Simulation summary

| Formula | Theory | Density ρ [g/cm3] | Atomic density [atoms/nm³] | Average cation coordination number |
|---|---|---|---|---|
| amorphous MgAlSiOx (Mg:Al:Si = 58:34:8) | a learned potential | 2.858 | 85.087 | 4.531 |